First-principles data

GaCr2Se4 (Fd-3m, #227) was studied in r2SCAN, where its nearest neighbours (Ga–Se) equals 2.47 Å and its nearest neighbours (Cr–Se) equals 2.57 Å. Rb2K4AuO (P1, #1) was studied in r2SCAN, where its nearest neighbours (K–O) equals 2.59 Å, its nearest neighbours (Rb–O) equals 2.75 Å and its nearest neighbours (K–Au) equals 3.34 Å. Within r2SCAN, Ca4RhP (P4/mmm, #123) is found to have a nearest neighbours (Ca–Rh) of 2.96 Å and a nearest neighbours (Ca–P) of 3.01 Å. Within r²SCAN+rVV10, SrIn2Cl8 (P2/c, #13) is found to have a nearest neighbours (In–Cl) of 2.37 Å and a nearest neighbours (Sr–Cl) of 3.00 Å. AgZn4Ga2 (P1, #1) was studied in r2SCAN, where its nearest neighbours (Zn–Zn) equals 2.49 Å, its nearest neighbours (Ga–Ga) equals 2.51 Å, its nearest neighbours (Zn–Ga) equals 2.53 Å and its nearest neighbours (Ag–Zn) equals 2.64 Å. LaY3B24 (Cmmm, #65) was studied in r2SCAN, where its nearest neighbours (B–B) equals 1.62 Å, its nearest neighbours (Y–B) equals 2.96 Å and its nearest neighbours (La–B) equals 3.01 Å. Within r2SCAN, SrPdF6 (R-3m, #166) is found to have a nearest neighbours (Pd–F) of 1.91 Å and a nearest neighbours (Sr–F) of 2.69 Å. Tb6RhBr10 (P-1, #2) was studied in r²SCAN+rVV10, where its nearest neighbours (Tb–Rh) equals 2.61 Å and its nearest neighbours (Tb–Br) equals 2.79 Å. LaIrGe (P2_13, #198) was studied in r2SCAN, where its nearest neighbours (Ir–Ge) equals 2.40 Å and its nearest neighbours (La–Ir) equals 3.11 Å. Within r²SCAN+rVV10, C4SBr4 (Pc, #7) is found to have a nearest neighbours (C–C) of 1.37 Å, a nearest neighbours (C–S) of 1.72 Å and a nearest neighbours (C–Br) of 1.86 Å. Within r2SCAN, Sc3Au11 (Immm) is found to have a nearest neighbours (Au–Au) of 2.72 Å and a nearest neighbours (Sc–Au) of 2.78 Å. Ba2Au4ZnSn3 (P-4m2, #115) was studied in r2SCAN, where its nearest neighbours (Au–Sn) equals 2.73 Å, its nearest neighbours (Au–Zn) equals 2.73 Å and its nearest neighbours (Ba–Au) equals 3.63 Å.